First-principles data

monoclinic Ca2YNbO6 (calcium yttrium niobium oxide) (#12) / r2SCAN / formation energy: -3.36 eV per atom
orthorhombic Sc2Mg intermetallic (#63) / PBEsol / formation energy: -0.03 eV per atom
cubic BaBi4Cu3O12 (barium bismuth copper oxide) (#204) / r2SCAN / formation energy: -1.18 eV per atom
hexagonal RaAl(BO3)F2 (#190) / r2SCAN / formation energy: -3.42 eV per atom
Sc2Rh4InAl (P4/mmm) / r2SCAN / formation energy: -1.04 eV per atom
tetragonal La2AlSb4 (lanthanum aluminum antimonide) (#115) / r²SCAN+rVV10 / formation energy: -0.92 eV per atom
cubic ZrOS / r²SCAN+rVV10 / formation energy: -2.84 eV per atom
monoclinic BeCN2 (#7) / r2SCAN / formation energy: -0.48 eV per atom
tetragonal NiRhIr4 intermetallic (#123) / r2SCAN / formation energy: 0.01 eV per atom
tetragonal Ti2Pd2Zn intermetallic (#127) / r2SCAN / formation energy: -0.43 eV per atom
tetragonal SrPbTe2 (strontium lead telluride) (#123) / SG4 / formation energy: -1.00 eV per atom
AuCu3-type LaPb3 / r2SCAN / formation energy: -0.55 eV per atom [experiment: formation enthalpy = -206 kJ/mol, or -0.533 eV/atom (AuCu3 type, 298 K, calorimetry)]
trigonal CaRh2P2 (calcium rhodium phosphide) (#164) / r2SCAN / formation energy: -1.05 eV per atom
La2B3C2 (Cmmm) / r2SCAN / formation energy: -0.47 eV per atom
tetragonal InGa5Sn4 intermetallic (#123) / r2SCAN / formation energy: 0.20 eV per atom
rhombohedral In4Sn3 intermetallic (#166) / r2SCAN / formation energy: 0.06 eV per atom